DFT results

Nb$_3$Ge (Pm$\bar{3}$m); r²SCAN; volume of the unit cell 68.35 Å³; number of atoms in the cell 4; volume per atom 17.09 Å³
Ba$_2$AuSb$_2$Cl (Pm); r²SCAN+rVV10; unit cell volume (Z = 1) 193.1 Å³